First-principles data

Q: What does r2SCAN+rVV10 give for Rb2PrCl5 (Pnma)?
A: The bulk modulus K is 22 GPa.

Task: estimate the r2SCAN+rVV10 result for the hexagonal YGa2 (10-11)/tetragonal CoSn2 (100) interface.
Answer: work per unit area to separate the interface into two free surfaces 1.54 J m-2, shortest interatomic distance across the interface 2.67 angstrom and contact potential difference -0.28 eV

Q: What does vdW-DF-cx give for a Pb dopant on a Ga site (Pb_Ga) (site 1 of 2) in AlGaInP3 (#6) (1-in-4 replacement) (remark: doubtful: it includes the strain energy of another functional's geometry)?
A: The substitution energy is 1.97 eV.

Task: estimate the r²SCAN result for PdK2S8O26 (#2).
Answer: cell volume per atom 14.7 A^3/atom

Q: What does r²SCAN give for AlNb3O6 (P-62m)?
A: The cell volume per atom is 11.3 A^3/atom.

Q: What does r2SCAN+rVV10 give for InIr2Sc (#225)?
A: The E_f is -0.76 eV atom⁻¹.

Task: estimate the HSE06 + spin-orbit coupling result for negative charge carriers (e⁻) in AgP3Se6 (#5).
Answer: Seebeck coefficient (1e+18 cm⁻³ doping, 900 K) -656 μV K⁻¹, Seebeck coefficient (1e+19 cm⁻³ doping, 900 K) -458 μV K⁻¹, Seebeck coefficient (1e+20 cm⁻³ doping, 900 K) -268 μV K⁻¹ and Seebeck coefficient (1e+21 cm⁻³ doping, 900 K) -109 μV K⁻¹

Task: estimate the PBEsol+DMFT result for RuFe11Si2 (#6) (middle impurity pair).
Answer: maximum PM-phase persistent d-shell moment 2.311 Bohr magnetons and largest instantaneous d-electron local moment 2.605 Bohr magnetons

Task: estimate the r2SCAN+rVV10 result for Rb3Mg2USe6 (C2/m).
Answer: electric field gradient V_zz at Mg 0.102 ×10²¹ V/m², η_Q(Mg) 0.46, magnitude of the Mg quadrupole coupling constant 0.491 MHz and maximum magnesium nuclear quadrupole resonance (NQR) frequency 0.142 MHz

Q: What does r²SCAN give for Ti2WTc (Fm-3m)?
A: The cell volume per atom is 15.3 A^3/atom.

Task: estimate the revTPSS result for WNb3CN2 (#44) (remark: doubtful: it includes the strain energy of another functional's geometry).
Answer: E_f -0.75 eV atom⁻¹

Task: estimate the r²SCAN result for AlCu6Ge (#25).
Answer: unscreened plasma energy ħω_pl 7.3 eV, root-mean-square Fermi velocity 0.95 ×10⁶ m/s, DOS at E_F summed over both spin channels 0.28 per eV per atom, dimensionless electron–phonon coupling (EPC) strength λ 0.29, transport EPC parameter 0.30 and phonon energy at which the cumulative transport electron-phonon coupling reaches half its total 16 meV

Task: estimate the r²SCAN result for ZnBaSi (#194).
Answer: number of electrons in occupied 5p states per Ba atom 6.0, occupied Ba 5p band centre relative to E_F -13.74 eV, number of electrons in occupied 3d states per Zn atom 10, occupied Zn 3d band centre relative to E_F -7.37 eV, number of electrons in occupied 3p states per Si atom 4.2 and occupied Si 3p band centre relative to E_F -1.79 eV

Task: estimate the r²SCAN result for AlGaCu6Ba2 (#166).
Answer: Ba 5d contribution to N(E_F) in states per eV per Ba atom 0.66, Cu 3d contribution to N(E_F) in states per eV per Cu atom 0.10, Ga 4s contribution to N(E_F) in states per eV per Ga atom 0.046, Ga 4p contribution to N(E_F) in states per eV per Ga atom 0.86 and Al 3p contribution to N(E_F) in states per eV per Al atom 0.73

Task: estimate the r2SCAN with HSE06 band edges result for a Nb dopant on a Ti site (Nb_Ti) in TiGe2O6 (#15) (remark: further charges may be stable).
Answer: luminescence band width at 300 K for capture of a hole by the defect with charge 0 0.64 eV

Q: What does LDA give for GaAl6As5Sb2 (R3m) (remark: doubtful: the gap is so narrow that the bands may be crossed or inverted)?
A: The calculated minimum direct energy gap is 0.141 eV.